{"compound": "Mg-Pt-Pd compound Mg2Pt3Pd8", "space_group": "P-1", "system": "(010) surface, film 11.8 angstroms in thickness", "method": "hybrid DFT (HSE06)", "electronic density of states near the Fermi level (within about 0.2 eV) [states/eV per atom]": 0.789}
{"compound": "diamond-cubic Ge", "system": "substitutional Si paired with substitutional Ga (Si_Ge–Ga_Ge)", "method": "hybrid DFT (HSE06)", "E_bind (p-type limit, E_F = E_v, isolated defects minus complex) [eV]": -0.02, "E_bind (E_F = E_v + E_g/2, isolated defects minus complex) [eV]": -0.02, "E_bind (n-type limit, E_F = E_c, isolated defects minus complex) [eV]": -0.02, "E_bind (neutral pair from neutral constituents, isolated defects minus complex) [eV]": -0.02}
{"compound": "barium zinc germanide Ba3Zn2Ge3", "space_group": "Cmcm", "method": "DFT (r2SCAN)", "real permittivity ε′ at 633 nm": 12, "imaginary permittivity ε″ at 633 nm": 25}
{"compound": "ordered InTe0.5Se0.5", "space_group": "P6_3mc", "method": "SOGGA11-X", "computed E_g (direct) [eV]": 2.404}
{"compound": "AgCuIn2Bi4", "space_group": "P3m1", "method": "PET-OMat-S (machine-learned potential)", "softest optical mode frequency at q = 0 (negative if unstable) [1/cm]": 25.40}
{"compound": "manganese sulfide Mn5S6", "space_group": "P-31c", "method": "DFT (r2SCAN)", "V_zz(S) [×10²¹ V/m²]": -4.62, "η of the EFG at S": 0.41, "magnitude of e²qQ/h at the S site [MHz]": 7.75, "highest zero-field quadrupole resonance frequency of the S nuclei [MHz]": 3.98}
{"compound": "scandium gold silicide ScAuSi", "space_group": "P2_1/m", "method": "DFT (r2SCAN)", "DOS(E_F) [per eV per atom]": 0.14}
{"compound": "GaVO4", "space_group": "Cmcm", "method": "DFT (r2SCAN)", "ΔE_hull [meV per atom]": 0.0, "cohesion energy [eV per atom]": 5.48, "mass density [g/cm3]": 4.46}
{"compound": "C8H6S2", "space_group": "P21/c", "system": "+2.4% shear strain between [001] and [010]", "method": "GLLB-SC", "computed E_g (direct) [eV]": 3.825}
{"compound": "Eu-Ni-Pd-Ga compound Eu2NiPdGa4", "space_group": "Amm2", "method": "DFT (r2SCAN)", "magnitude of e²qQ/h at the Pd site [MHz]": 104, "highest zero-field quadrupole resonance frequency of the Pd nuclei [MHz]": 31.1}
{"compound": "MnScO3", "space_group": "P63cm", "system": "at 300 K", "method": "r²SCAN+U", "median free path of the heat carriers [nm]": 50, "median group velocity v_g of the heat carriers [km s⁻¹]": 4.4, "κ-weighted median phonon relaxation time [ps]": 8.0}
{"compound": "cubic GeTe", "space_group": "Fm-3m", "system": "at 2 GPa", "method": "DFT-PBEsol", "remark": "doubtful: the gap is so narrow that the bands may be crossed or inverted", "computed E_g (direct) [eV]": 0.071}
{"compound": "YScO4", "space_group": "Cm", "system": "+2% biaxial strain in the (010) plane, other dimensions held", "method": "hybrid DFT (HSE06)", "computed E_g [eV]": 5.35}
{"compound": "MnHfSe4", "space_group": "P2/m", "method": "r²SCAN+rVV10", "vibrational free energy F_vib at T = 50 K [meV per atom]": 27, "vibrational free energy F_vib at T = 100 K [meV per atom]": 22, "vibrational free energy F_vib at T = 200 K [meV per atom]": 0.0, "vibrational free energy F_vib at T = 298 K [meV per atom]": -33, "vibrational free energy F_vib at T = 600 K [meV per atom]": -178, "vibrational free energy F_vib at T = 1000 K [meV per atom]": -429}
{"compound": "amorphous Ge0.37Te0.3S0.19Se0.14", "method": "r²SCAN+rVV10", "remark": "a learned potential made the glass; this method failed its lab check; its conductivities tend to be low", "κ_AF at 600 K [W m⁻¹ K⁻¹]": 0.145}
{"compound": "niobium rhodium boride Nb2Rh2B3", "space_group": "C2/m", "method": "DFT (r2SCAN)", "computed E_g [eV]": 0.00}